First-principles data

With r²SCAN+rVV10, without spin-orbit coupling, averaged at 300 K, over all directions, we obtain for AgY3SiSe7 [P6_3, hexagonal] a ⟨mh*⟩ of 0.91 mₑ.